compound	symmetry	method	result
double perovskite LiBa2IO6	-	DFT-r2SCAN	volume of the conventional unit cell (Z = 4) 550.8 Å³; volume per atom 13.77 Å³
Cu8SiS6	Pmn21	DFT-r2SCAN	unit cell volume 462.3 Å³; number of formula units Z 2; volume per atom 15.41 Å³
honeycomb lithium iridate	-	B3LYP	unit-cell volume (24 atoms) 219.1 Å³
RbAgF4	I4/mcm	DFT-r2SCAN	unit cell volume (Z = 4) 438.7 Å³
Ga2HfTaN5	P63mc	DFT-r2SCAN	cell volume (18 atoms) 219.6 Å³
Li2In	I4/mmm	OFR2	conventional cell volume 108.0 Å³; number of atoms in the cell 6
Hf2TaIr	P4/mmm	r²SCAN+rVV10	cell volume 73.36 Å³; number of formula units Z 1; volume per atom 18.34 Å³
Na2Mn3O7	P-1	PBE+U	volume of the unit cell (24 atoms) 289.0 Å³; volume per atom 12.04 Å³